Formula	Symmetry	Functional	Result
La2STeH2	P-3m1, #164	HSE06 hybrid DFT	unit cell volume 121.2 Å³; number of formula units Z 1
AgYMg2	Imm2, #44	GGA-PBEsol	volume of the conventional unit cell 172.7 Å³; number of formula units Z 2; volume per atom 21.59 Å³
SrO2	Cmcm, #63	HSE06 hybrid DFT	unit cell volume 208.3 Å³; number of formula units Z 4
TiSr2GeO6	Fm-3m, #225	HSE06 hybrid DFT	unit-cell volume 453.6 Å³; number of formula units Z 4; volume per atom 11.34 Å³